Q: What does EAM (force field) give for FeCoNi4 in Pm?
A: The unit cell volume (Z = 1) is 66.32 Å³ and the volume per atom is 11.05 Å³.

Task: estimate the LDA result for In3Al3Sb5P in Cm.
Answer: cell volume (24 atoms) 708.2 Å³

Task: estimate the optB88-vdW result for Ag2HgSe4 in I41/a.
Answer: volume of the conventional unit cell (Z = 4) 684.3 Å³

Q: What does PBEsol give for Hf2MnCo in I4/mmm?
A: The cell volume V is 119.5 Å³ and the number of atoms in the cell is 8.

Task: estimate the MACE-MPA-0 (machine-learned potential) result for ordered Mg0.25Hg0.25Zn0.5O in Cm.
Answer: cell volume V 218.8 Å³ and number of atoms in the cell 16

Task: estimate the r2SCAN result for Rb2Mg2SbBi in P4mm.
Answer: volume of the unit cell 210.2 Å³ and number of formula units Z 1

Q: What does PET-OMat-S+D3(BJ) (machine-learned potential) give for SnCl4 in P2/c?
A: The cell volume is 273.3 Å³, the number of atoms in the cell is 10 and the volume per atom is 27.33 Å³.

Task: estimate the r2SCAN result for Ca2ZnAl in Pmc21.
Answer: cell volume V 220.2 Å³ and number of formula units Z 2

Task: estimate the rVV10 result for CH7P7Se4 in Pc.
Answer: unit-cell volume (38 atoms) 708.2 Å³

Q: What does PBE+U give for Zn2FeO3F in R-3c?
A: The volume of the conventional unit cell (hexagonal axes) is 816.1 Å³ and the number of formula units Z is 6.

Task: estimate the PET-OMAD-S (machine-learned potential) result for Pb7Se5Te2 in R3m.
Answer: cell volume V (hexagonal axes, Z = 3) 1611 Å³

Task: estimate the r2SCAN+rVV10 result for MgGeBi2 in P3m1.
Answer: conventional cell volume (80 atoms) 2308 Å³

Q: What does r2SCAN give for Y4Rh2Ag in R-3m?
A: The volume of the conventional unit cell (hexagonal axes, 21 atoms) is 494.1 Å³ and the volume per atom is 23.53 Å³.

Q: What does r2SCAN+rVV10 give for LiCuNbBr7 in C2?
A: The cell volume V is 1082 Å³, the number of atoms in the cell is 40 and the volume per atom is 27.04 Å³.

Task: estimate the r2SCAN+rVV10 result for AgBrF5 in P-1.
Answer: unit cell volume 214.6 Å³ and number of atoms in the cell 14

Q: What does r2SCAN give for DyTaO4 in P2/c?
A: The unit cell volume (12 atoms) is 146.4 Å³.